{"formula": "UBaO4", "sg": "Pbcm", "case": "at 600 K", "xc": "r2SCAN meta-GGA", "median mean free path of heat carriers [nm]": 3.1, "median group speed of heat-conducting phonon modes [km s⁻¹]": 2.2, "median heat-carrier lifetime [ps]": 2.1}
{"formula": "Ru3IrO8", "sg": "Immm", "case": "at 300 K", "xc": "r2SCAN meta-GGA", "median mean free path of heat carriers [nm]": 180, "median group speed of heat-conducting phonon modes [km s⁻¹]": 3.9, "median heat-carrier lifetime [ps]": 37}
{"formula": "MnSr3As3", "sg": "Pnma", "case": "at 300 K", "xc": "r2SCAN+rVV10", "median mean free path of heat carriers [nm]": 14, "median group speed of heat-conducting phonon modes [km s⁻¹]": 1.9, "median heat-carrier lifetime [ps]": 7.9}
{"formula": "Sr2CN2Cl2", "sg": "C2/m", "case": "at 600 K", "xc": "r2SCAN meta-GGA", "median mean free path of heat carriers [nm]": 9.5, "median group speed of heat-conducting phonon modes [km s⁻¹]": 2.3, "median heat-carrier lifetime [ps]": 3.6}